When Sc4PdCu2Zn (R-3m) is calculated with r²SCAN, the Re(ε) at 633 nm is -2.1 and the imaginary permittivity ε″ at 633 nm is 7.8.
When a Rh/In2AsP(110) stack is calculated with r²SCAN, the interfacial energy γ is -0.547 J m⁻².
When LaVO4 (Pban) is calculated with SOGGA, the calculated direct band gap is 2.512 eV.
We ran r²SCAN on Cu(O2)(SeO3) (P2_12_12_1) and found that its cell volume per atom is 15 Å³ per atom.
We ran GW (G0W0 from PBE) on ZrSnS2Se2 (P3m1) and found that its calculated direct band gap is 1.954 eV.
We ran r²SCAN with spin–orbit coupling on mobile electrons in Sr3P3N7 (P2/c) and found that its (S²σ/τ)_max at room temperature is 13 ×10¹⁰ W/(m K² s), its (S²σ/τ)_max at T = 600 K is 21 ×10¹⁰ W/(m K² s) and its (S²σ/τ)_max at T = 900 K is 25 ×10¹⁰ W/(m K² s).
We ran HSE06 on Ag6AsPS8 (Pm) and found that its cell volume per atom is 23 Å³ per atom.
When SrCa2Bi2 (P-3m1) is calculated with r²SCAN+rVV10 and r²SCAN, the wavenumber of the most intense infrared band is 167 cm^-1, the I_IR of the strongest band is 385 km/mol, the sum of IR intensities is 851 km/mol and the highest infrared-active longitudinal optical mode frequency is 188 cm^-1.
When Au2TcBr6 (C2/c) is calculated with r²SCAN+rVV10, the formation energy relative to the convex hull is 42 meV/atom, the cohesive energy per atom is 2.90 eV/atom, the crystallographic density D_x is 6.19 g/cm³ and the ΔH_f (incl. SOC) is -0.307 eV/atom.
We ran r²SCAN+U on SrFe2O4 (P2_1/c) and found that its formation energy relative to the convex hull is 2 meV/atom and its crystallographic density D_x is 4.33 g/cm³.
We ran r²SCAN on ZrPd2 (I4/mmm) and found that its ħω_ph at 50% of cumulative ρ(77 K) is 10 meV.
When amorphous Ta67N33 is calculated with r²SCAN (remark: a learned potential made the glass; some cells are partly ordered), the harmonic specific heat at 100 K is 0.100 kJ/(kg K), the harmonic specific heat at 150 K is 0.127 kJ/(kg K), the harmonic specific heat at 200 K is 0.145 kJ/(kg K), the harmonic specific heat at 250 K is 0.158 kJ/(kg K), the harmonic specific heat at room temperature is 0.167 kJ/(kg K) and the harmonic specific heat at 400 K is 0.178 kJ/(kg K).
When Zr5Sn2Si2 (Cmce) is calculated with r²SCAN, the ρ × λ (worst axis) is 41.2 ×10⁻¹⁶ Ω m².
We ran r²SCAN on Nb2Pt3 (I4/mmm) and found that its heat of formation is -0.6 eV/atom.
When Sc3NiRh2 (P4/mmm) is calculated with r²SCAN, the N_3d(E_F) of Sc in states/(eV·Sc atom) is 0.33, the N_3d(E_F) of Ni in states/(eV·Ni atom) is 0.52 and the N_4d(E_F) of Rh in states/(eV·Rh atom) is 0.29.
When Sr2Pt3Ga4Sn (P-4m2) is calculated with r²SCAN, the bulk elastic modulus is 92 GPa.
When RbSrOs2O8 (C2/m) is calculated with r²SCAN, the cell volume per atom is 19 Å³ per atom.
We ran r²SCAN+U on Ba3CoTa2O9 (P-3m1) and found that its modulus of the tantalum nuclear quadrupole coupling e²Qq/h is 213 MHz and its highest-frequency Ta NQR line is 45.7 MHz.
We ran HSE06 on Sn on In's site in chalcopyrite InAlAs2 (I-42d) (remark: further charges may be stable) and found that its trap level E_t − E_v (+/0) is 1.64 eV and its trap depth E_c − E_t (+/0) is 0.00 eV.
When Bi4Se7S (Cm) (-0.8% uniaxial strain along [010]) is calculated with rev-vdW-DF2, the direction-averaged hole mass m_h (harmonic mean) is 0.234 mₑ, the ΔE vs. the undeformed cell is 0.329 meV/atom and the uniaxial normal stress (compression negative) is -0.448 GPa.
We ran r²SCAN on Sr6PdZn5 (Cmmm) and found that its bare Drude plasma energy is 4.15 eV, its smallest eigenvalue of the unscreened plasma frequency tensor is 3.97 eV, its lowest plasmon energy is 9.54 eV, its negative of the ratio of the real to the imaginary part of the permittivity at 633 nm is 0.51, its total solar absorptance of an opaque surface is 34 % and its daylight transmittance of a 10 nm film is 44 %.
We ran r²SCAN on Pt7Ge2Sb (I4/mmm) and found that its ⟨V_Bader⟩(Pt) is 18.4 Å3, its ⟨V_Bader⟩(Ge) is 10.9 Å3 and its ⟨V_Bader⟩(Sb) is 15.5 Å3.
We ran HSE06 with spin–orbit coupling on HgZn2Se3 (Cc) and found that its intrinsic S at 900 K is -530 μV/K.
When Ca6Ag16N (Im-3m) is calculated with r²SCAN, the avg. Bader charge (Ca) is 1.41 e, the avg. Bader charge (Ag) is -0.40 e and the avg. Bader charge (N) is -2.11 e.
When NaAcTe2 (R-3m) is calculated with r²SCAN+rVV10, the calculated smallest direct gap is 2.56 eV and the calculated band gap with SOC is 1.73 eV.
We ran r²SCAN+rVV10 on C2N2 (Pbca) and found that its interband spacing to the next-higher band at the electron band edge is 0.26 eV, its minimum energy spacing between the highest and second-highest valence bands near the band edge is 0.01 eV, its m_h* along the lightest direction is 2.93 mₑ, its hole effective mass in the heaviest direction is 6.61 mₑ, its energy separation between the VBM and the opposite-spin valence band edge is 0.00 eV and its VB1–VB2 splitting at the VBM is 0.07 eV.
We ran the study of a defect (r²SCAN+rVV10, against HSE06's band edges) on interstitial Zn in Ag2SnTe2S (Cmc21) and found that its energy of formation of the defect with the Fermi energy at the gap centre, in the growth limit that favours it is 1.91 eV and its interstitial E_f at E_F = E_g/2 (elemental chemical potential) is 0.39 eV.
When Ba on the Cs site in CsOH·2H2O (Pca2_1) (site 4a at 0.15 0.4 0.39, in the growth that favours it most) is calculated with r²SCAN with HSE06 band edges (remark: further charges may be stable), the energy of formation for net charge +1 with the electron chemical potential at the VBM is -2.50 eV, the energy of formation for net charge 0 with the electron chemical potential at the VBM is 2.70 eV and the energy of formation for net charge -1 with the electron chemical potential at the VBM is 9.83 eV.
When MgSn2O3 (Pnma) (temperature: 300) is calculated with Boltzmann equation in PET-MAD, on a structure that the potential relaxed and DFT didn't, the wave-like tunneling fraction of κ_L at room temperature from the Boltzmann transport equation with a machine learning potential is 9.72 %, the fractional four-phonon scattering rate Γ_4/Γ_tot of heat-carrying phonons at room temperature from the Boltzmann transport equation (BTE) using an ML interatomic potential is 9.4 %, the MFP below which phonons contribute 50% of κ_lat at room temperature (ML potential, BTE) is 16.9 nm, the lattice thermal conductivity along the a axis at room temperature from the Boltzmann transport equation with a machine learning interatomic potential is 3.11 W/(m·K), the MLIP-BTE κ_l ∥ b at room temperature is 5.05 W/(m·K) and the lattice thermal conductivity along the c axis at room temperature (BTE, MLIP) is 2.63 W/(m·K).
We ran r²SCAN on Mg2ZnGa3 (Fmmm) and found that its N_3d(E_F) of Zn in states/(eV·Zn atom) is 0.012, its N_4s(E_F) of Ga in states/(eV·Ga atom) is 0.090 and its N_4p(E_F) of Ga in states/(eV·Ga atom) is 0.33.
We ran r²SCAN on Na2Hg2CaBi2 (R-3m) (+2% biaxial strain in the (0001) plane, other dimensions held) and found that its ⟨d_NN⟩ is 3.241 Å, its minimum distance from Bi to its nearest neighbors is 3.154 Å and its distance from Bi to its farthest first-shell neighbor is 3.684 Å.
We ran r²SCAN+rVV10 with dielectric-dependent hybrid r²SCAN band edges on a cubic GaAs(110)/tetragonal AlInAs2(100) [zincblende (110)] stack, coincidence cell 3 (remark: this method missed its lab check) and found that its valence band offset ΔE_v (positive if lower in AlInAs2) is 0.22 eV and its conduction band offset ΔE_c (positive if lower in AlInAs2) is -0.02 eV.